First-principles data

* Ni4CoO8 [R-3m]: Meep, on r²SCAN+U with the gap of HSE06 365 nm extinction ratio as a wire-grid polarizer 28.1 dB, pass-axis transmittance of the wire grid at 365 nm 65 %